First-principles data

monoclinic Hf-Rh-Pt compound Hf4Rh5Pt in C2/m, monoclinic | DFT (r2SCAN) | worst-axis resistivity scaling figure of merit ρ0 × λ: 30.8 ×10⁻¹⁶ Ω m²
tetragonal Rh-Ag-Sn compound RhAgSn4 in I4/mcm, tetragonal | DFT (r2SCAN) | worst-axis resistivity scaling figure of merit ρ0 × λ: 34.5 ×10⁻¹⁶ Ω m²
hexagonal Sr-Cu-Ga compound SrCu3Ga2 in P6/mmm, hexagonal | DFT (r2SCAN) | worst-axis resistivity scaling figure of merit ρ0 × λ: 15.0 ×10⁻¹⁶ Ω m²
Sr2Ag5Ga4 in Fmmm | DFT (r2SCAN) | worst-axis resistivity scaling figure of merit ρ0 × λ: 22.8 ×10⁻¹⁶ Ω m²
monoclinic Pd8Ge2S in C2/m, monoclinic | DFT (r2SCAN) | worst-axis resistivity scaling figure of merit ρ0 × λ: 26.6 ×10⁻¹⁶ Ω m²
orthorhombic Y2ZnAs (yttrium zinc arsenide) in Amm2, orthorhombic | DFT (r2SCAN) | worst-axis resistivity scaling figure of merit ρ0 × λ: 67.5 ×10⁻¹⁶ Ω m²
monoclinic Pt-Au-Bi compound PtAuBi4 in P21/c, monoclinic | r2SCAN+rVV10 | worst-axis resistivity scaling figure of merit ρ0 × λ: 18.4 ×10⁻¹⁶ Ω m²
tetragonal V-Cr-Ru compound V2CrRu in P4/mmm, tetragonal | DFT (r2SCAN) | worst-axis resistivity scaling figure of merit ρ0 × λ: 10.9 ×10⁻¹⁶ Ω m² | transport spin polarization: 22 %
tetragonal Ba-Sc-Pt-Al compound BaScPt2Al in I-4m2, tetragonal | DFT (r2SCAN) | worst-axis resistivity scaling figure of merit ρ0 × λ: 22.5 ×10⁻¹⁶ Ω m²
monoclinic Mg-Ag-In compound Mg6AgIn3 in P21/m, monoclinic | DFT (r2SCAN) | worst-axis resistivity scaling figure of merit ρ0 × λ: 15.9 ×10⁻¹⁶ Ω m²
orthorhombic Ca-Cu-Sn compound CaCuSn in Pnma, orthorhombic | DFT (r2SCAN) | worst-axis resistivity scaling figure of merit ρ0 × λ: 26.1 ×10⁻¹⁶ Ω m²
tetragonal Nb-Al-Sn compound Nb5AlSn2 in I4/mcm, tetragonal | DFT (r2SCAN) | worst-axis resistivity scaling figure of merit ρ0 × λ: 24.6 ×10⁻¹⁶ Ω m²
tetragonal Mg-In-Sn compound Mg2InSn3 in P4/mmm, tetragonal | DFT (r2SCAN) | worst-axis resistivity scaling figure of merit ρ0 × λ: 14.0 ×10⁻¹⁶ Ω m²
hexagonal Sc3RhPdPtGa3 in P-6, hexagonal | DFT (r2SCAN) | worst-axis resistivity scaling figure of merit ρ0 × λ: 20.0 ×10⁻¹⁶ Ω m²
LaMg2Al10 in Fmmm | DFT (r2SCAN) | worst-axis resistivity scaling figure of merit ρ0 × λ: 12.9 ×10⁻¹⁶ Ω m²
hexagonal LaCuGe (lanthanum copper germanide) in P63/mmc, hexagonal | DFT (r2SCAN) | worst-axis resistivity scaling figure of merit ρ0 × λ: 152 ×10⁻¹⁶ Ω m²